Computed values

| compound | theory | result |
|---|---|---|
| GdAlO3(001) [Pnma] on SiO2(10-10) [P3221] | r²SCAN+rVV10 | shortest distance across 1.61 Å |
| NiTe2(0001) [P-3m1] on MgBr2(0001) [P-3m1] | r²SCAN+rVV10 | shortest distance across 4.03 Å; interface dipole 0.22 eV |
| Au(111) [Fm-3m] on MgTiO3(0001) [R-3] | r²SCAN+rVV10 | shortest distance across 2.85 Å; interface dipole 0.951 eV |
| ErAs(100) [Fm-3m] on As2Te3(100) [C2/m] | r²SCAN+rVV10 | shortest distance across 3.05 Å; interface dipole -0.17 eV |
| Fm-3m MgO(100) on Fd-3m C(100), fit 3 | r²SCAN+rVV10 | shortest distance across 1.46 Å |
| Co2Al9(001) [P21/c] on CuFeO2(01-12) [R-3m] | r²SCAN+rVV10 | shortest distance across 1.80 Å; interface dipole -0.596 eV |
| Ag(111) [Fm-3m] on MoSe2(0001) [P63/mmc] | r²SCAN+rVV10 | shortest distance across 2.89 Å; interface dipole 0.147 eV |
| NbSe2(0001) [P63/mmc] on SiC(110) [F-43m] | r²SCAN+rVV10 | shortest distance across 2.47 Å; interface dipole 0.315 eV |